According to r2SCAN+rVV10 shifted to the HSE06 gap, Cs4Bi2O5 (Cm) has a threshold energy for direct absorption of 1 per micrometer of 3.95 eV, a calculated E_onset − Eg of 0.02 eV, a threshold energy for direct absorption of 10 per micrometer of 4.11 eV, a 589 nm absorption coefficient due to k-conserving transitions of 0.00 per μm and an ideal solar cell efficiency for a 0.5 μm thick absorber with direct absorption only of 0.0 %.